First-principles data

Formula, Symmetry, Method, ΔEf [eV per atom]
tetragonal ordered In0.25Al0.75P, "I-42m, No. 121", PBEsol, -0.48